First-principles data

When Ba$_2$SbO$_2$SBr [P2$_1$/m] is calculated with r²SCAN+rVV10 shifted to the HSE06 gap, the direct absorption onset at α = 1 μm⁻¹ is 3.98 eV, the calculated absorption onset energy minus bandgap is 0.39 eV, the direct absorption onset at α = 10 μm⁻¹ is 4.47 eV, the α$_{direct}$ at λ = 589 nm is 0.00 per μm and the ideal solar cell efficiency for a 0.5 μm thick absorber with direct absorption only is 0.0 %.